Cs₂NiAs₂ (Cmcm) by a learned potential -> E(lowest other structure from search) − E(this crystal) after MLIP-only relaxation of both 48 meV per atom